When BaLa2PdO5 (P4/mbm) is calculated with BSE on r²SCAN, the O K-edge linear dichroism is 1.03 Mb and the BSE core-exciton binding energy of the first O K-edge peak is 1.8 eV.